{"compound": "tetragonal CdCu2I4", "space_group": "I-42m", "method": "hybrid DFT (HSE06)", "calculated smallest direct gap [eV]": 2.64}
{"compound": "CsHg4P3", "space_group": "P4/mmm", "method": "r2SCAN+rVV10", "calculated density [g/cm3]": 8.25, "decomposition energy (negative if stable) [meV per atom]": 296, "energy of cohesion [eV per atom]": 1.74, "N(EF) [per eV per atom]": 0.20}
{"compound": "monoclinic Au2PbO2", "space_group": "C2/c", "method": "DFT (r2SCAN)", "bulk modulus B0 [GPa]": 56}
{"compound": "monoclinic Ni2CoRh", "space_group": "C2/m", "method": "SevenNet-l3i5 (machine-learned potential)", "formation energy per atom [eV per atom]": 0.07}
{"compound": "scheelite-type sodium lanthanum tungstate", "space_group": "I-4", "method": "DFT (r2SCAN)", "net magnetization [μ_B/atom]": 0.00}
{"compound": "tetragonal TlGaSe2 (thallium gallium diselenide)", "space_group": "I4/mcm", "system": "lattice parameters set to TlInSe2 values", "method": "DFT (r2SCAN)", "calculated minimum direct energy gap [eV]": 1.144}
{"compound": "LuScPtZn", "space_group": "P4/nmm", "method": "DFT (r2SCAN)", "calculated density [g/cm3]": 10.48, "decomposition energy (negative if stable) [meV per atom]": 14, "energy of cohesion [eV per atom]": 4.76, "N(EF) [per eV per atom]": 0.47}
{"compound": "cubic ordered Li2Se0.25S0.75", "space_group": "Pm-3m", "method": "DFT (PBEsol)", "εs": 7.5}